Computed values

Task: estimate the r²SCAN result for the (100) face of LaIrO<sub>4</sub> [P2<sub>1</sub>/c] (slab: large).
Answer: adsorption energy of CH3 by r2SCAN -0.40 eV